{"formula": "Hf2NbRu3", "sg": "P4/mmm", "xc": "r2SCAN", "interband ε2 (0.5 eV)": 53, "interband ε2 (0.75 eV)": 45, "interband ε2 (1 eV)": 41, "interband ε2 (1.25 eV)": 28, "interband ε2 (1.5 eV)": 22, "interband ε2 (2 eV)": 23}
{"formula": "low-temperature Mn4Al11", "xc": "r2SCAN", "interband ε2 (0.5 eV)": 33, "interband ε2 (0.75 eV)": 29, "interband ε2 (1 eV)": 28, "interband ε2 (1.25 eV)": 26, "interband ε2 (1.5 eV)": 27, "interband ε2 (2 eV)": 25}
{"formula": "LaCuSn", "sg": "F-43m", "xc": "r2SCAN", "interband ε2 (3 eV)": 12, "interband ε2 (5 eV)": 8.7}
{"formula": "Mo2Ru5GaB2", "sg": "P4/mbm", "xc": "r2SCAN", "interband ε2 (0.5 eV)": 49, "interband ε2 (0.75 eV)": 27, "interband ε2 (1 eV)": 30, "interband ε2 (1.25 eV)": 40, "interband ε2 (1.5 eV)": 43, "interband ε2 (2 eV)": 31}
{"formula": "Sr2Pd3", "sg": "Immm", "xc": "r2SCAN", "interband ε2 (0.5 eV)": 46, "interband ε2 (0.75 eV)": 22, "interband ε2 (1 eV)": 19, "interband ε2 (1.25 eV)": 15, "interband ε2 (1.5 eV)": 13, "interband ε2 (2 eV)": 13}
{"formula": "LaYAuGa", "sg": "F-43m", "xc": "r2SCAN", "interband ε2 (3 eV)": 8.6, "interband ε2 (5 eV)": 7.4}
{"formula": "Ag2CuIn", "sg": "I-4m2", "xc": "r2SCAN", "interband ε2 (0.5 eV)": 30, "interband ε2 (0.75 eV)": 12, "interband ε2 (1 eV)": 7.5, "interband ε2 (1.25 eV)": 4.8, "interband ε2 (1.5 eV)": 3.9, "interband ε2 (2 eV)": 7.8}
{"formula": "Mg4NiAg2", "sg": "R-3m", "xc": "r2SCAN", "interband ε2 (0.5 eV)": 57, "interband ε2 (0.75 eV)": 38, "interband ε2 (1 eV)": 48, "interband ε2 (1.25 eV)": 36, "interband ε2 (1.5 eV)": 24, "interband ε2 (2 eV)": 14}
{"formula": "Sc4ZrGa5", "sg": "P4/mmm", "xc": "r2SCAN", "interband ε2 (0.5 eV)": 38, "interband ε2 (0.75 eV)": 31, "interband ε2 (1 eV)": 33, "interband ε2 (1.25 eV)": 23, "interband ε2 (1.5 eV)": 17, "interband ε2 (2 eV)": 18}
{"formula": "TaVMoFe", "sg": "F-43m", "xc": "r2SCAN", "interband ε2 (3 eV)": 25, "interband ε2 (5 eV)": 14}
{"formula": "Mg4Pd7Si6", "sg": "Im-3m", "xc": "r2SCAN", "interband ε2 (0.5 eV)": 36, "interband ε2 (0.75 eV)": 32, "interband ε2 (1 eV)": 46, "interband ε2 (1.25 eV)": 54, "interband ε2 (1.5 eV)": 44, "interband ε2 (2 eV)": 29}
{"formula": "Nb5Mo4Cu", "sg": "P4/mmm", "xc": "r2SCAN", "interband ε2 (3 eV)": 20, "interband ε2 (5 eV)": 19}